Computed values

Task: estimate the r2SCAN+rVV10 result for the TaB2(10-11)/Bi4Se3(0001) interface.
Answer: work of separation W_sep 0.750 J m⁻², shortest nearest-neighbor distance across the interface 2.67 Å and contact potential difference Φ(TaB2) − Φ(Bi4Se3) 0.0330 eV

Task: estimate the r2SCAN with HSE06 band edges result for Co on Ba's site in Ba4B2ON4 in Cmce (site 8f at 0 0.19 0.31).
Answer: ZPL position for hole capture by a center of charge -1 2.29 eV, Franck–Condon shift for hole capture at charge -1 1.05 eV, mean phonon energy of the q → q + 1 hole-capture transition with q = -1 52 meV, lower limit on the Huang–Rhys factor for hole capture by a center of charge -1 20.3, classical hole capture barrier from the configuration coordinate diagram (initial charge -1) 0.37 eV and peak emission energy Eem for hole capture at charge -1 (if radiative) 1.24 eV

Task: estimate the DFT (r2SCAN) result for CuCr2Se4 in Fd-3m.
Answer: bare conduction-electron plasma energy Ep 2.05 eV, lowest plasmon excitation energy 1.12 eV, spectral width of the transmission window above the plasmon 0.00 eV, solar absorptivity of the opaque material 64 %, visible light transmittance of a 10 nm film 43 % and average interband ε₂ between 800 and 2500 nm 13

Q: What does r2SCAN+rVV10 give for Ce(111) on YF3(111) (β-YF3 structure)?
A: The interface spacing is 1.81 Å.

Task: estimate the hybrid DFT (HSE06) result for a cubic SrSnO3(110) slab (half a plane of O termination above SrSnO, from the bulk band edges).
Answer: surface electron affinity 4.11 eV

Q: What does DFT (r2SCAN) give for Ca3PdAg8 in R3m?
A: The zz component of the Pd electric-field-gradient tensor in its principal axis system is -0.54 ×10²¹ V/m², the palladium electric field gradient (EFG) asymmetry parameter is 0.00, the Pd quadrupolar coupling constant CQ (absolute value) is 8.57 MHz and the highest pure quadrupole resonance frequency of palladium is 2.57 MHz.

Task: estimate the DFT (r2SCAN) result for SrNi2In in R3m.
Answer: interband imaginary permittivity ε″ at 0.5 eV 20, interband imaginary permittivity ε″ at 0.75 eV 53, interband imaginary permittivity ε″ at 1 eV 47, interband imaginary permittivity ε″ at 1.25 eV 32, interband imaginary permittivity ε″ at 1.5 eV 22 and interband imaginary permittivity ε″ at 2 eV 15

Task: estimate the DFT (r2SCAN) result for Mn2Cu2Al3 in Cmmm.
Answer: zz component of the Mn electric-field-gradient tensor in its principal axis system 5.62 ×10²¹ V/m², manganese electric field gradient (EFG) asymmetry parameter 0.06, Mn quadrupolar coupling constant CQ (absolute value) 44.8 MHz, highest pure quadrupole resonance frequency of manganese 13.4 MHz, zz component of the Cu electric-field-gradient tensor in its principal axis system 2.45 ×10²¹ V/m² and copper electric field gradient (EFG) asymmetry parameter 0.12

Task: estimate the DFT (r2SCAN) result for SrN2 in I4/mmm.
Answer: maximum local magnetic moment 0.27 μB, Js 0.00 T, unsigned degree of spin polarisation at EF 0.00 % and E(lowest non-FM order) − E(FM) -65 meV per magnetic atom

Task: estimate the r2SCAN+rVV10 result for α-TiNI.
Answer: elastic constant C11 180 GPa, elastic constant C12 51.6 GPa, elastic constant C13 12.3 GPa, elastic constant C22 192 GPa, elastic constant C23 14.4 GPa and elastic constant C33 38.0 GPa

Task: estimate the DFT (r2SCAN) result for Li6CdTl5 in Immm.
Answer: interband imaginary permittivity ε″ at 3 eV 3.0 and interband imaginary permittivity ε″ at 5 eV 3.9

Q: What does r2SCAN with HSE06 band edges give for F replacing O in MgTi2O2(PO4)2 in P21/c (at (0.23, 0.16, 1.0), Wyckoff 4e, for the growth condition that minimizes the defect's E_f) (remark: further charges may be stable; Its formation energy is below zero at every Fermi level, so either the crystal takes up this defect in bulk, or a competing phase that would limit it isn't listed)?
A: The ΔEf(q = +1) with the Fermi energy at the VBM is -3.81 eV and the ΔEf(q = 0) with the Fermi energy at the VBM is -0.31 eV.

Q: What does r2SCAN+rVV10 give for PtSnS4 in C2/m?
A: The vibrational contribution to the free energy at 50 K is 43 meV/atom, the vibrational contribution to the free energy at 100 K is 41 meV/atom, the vibrational contribution to the free energy at 200 K is 28 meV/atom, the vibrational contribution to the free energy at 298 K is 5 meV/atom, the vibrational contribution to the free energy at 600 K is -106 meV/atom and the vibrational contribution to the free energy at 1000 K is -311 meV/atom.

Task: estimate the DFT (r2SCAN) result for EuAu2Si2 in I4/mmm.
Answer: europium electric field gradient (EFG) asymmetry parameter 0.28

Task: estimate the DFT (r2SCAN) result for a CaMg2Ag2Sn2(0001) slab in R-3m (half a plane of Ca termination above Sn).
Answer: surface energy 0.74 J m⁻²

Q: What does DFT (r2SCAN) give for Sc5Pt in C2/m?
A: The Bader partial charge averaged over Pt sites is -2.89 e.

Q: What does r2SCAN with HSE06 band edges give for largely disordered Al3Pt on amorphous Al2O3 (remark: a learned potential made the glass; doubtful)?
A: The hole Schottky barrier is 4.644 eV.

Q: What does DFT (r2SCAN) give for MgP4O11 in P21/c?
A: The E_above_hull is 0.0 meV/atom, the cohesive energy per atom is 5.31 eV/atom and the D_calc is 2.58 g/cm³.

Task: estimate the DFT (r2SCAN) result for LaY4Sc in C2/m.
Answer: elastic constant C46 -1.8 GPa

Q: What does DFT (r2SCAN) give for La5O2NS4 in C2/m?
A: The conduction-band effective mass is 1.90 m0.

Task: estimate the r2SCAN+rVV10 result for HgPaCl4 in Imma.
Answer: net magnetization 0.17 μ_B/atom

Task: estimate the r2SCAN+rVV10 with HSE06 band edges result for the SrTiO3(110)/CuBSe2(101) interface, lattice match 2.
Answer: valence band step from CuBSe2 to SrTiO3 -2.71 eV and conduction band step from CuBSe2 to SrTiO3 -1.72 eV

Task: estimate the DFT (r2SCAN) result for Mg2ZrPd3 in P4/mmm.
Answer: D_calc 7.67 g/cm³

Q: What does DFT (r2SCAN) give for YZrPt6 in P4/mmm?
A: The D_calc is 16.78 g/cm³, the mean distance to the closest neighbouring atom is 2.833 Å, the lattice parameter a is 4.060 Å, the c-axis lattice parameter is 8.111 Å and the mean Zr-site bond distance (CN = 12) is 2.837 Å.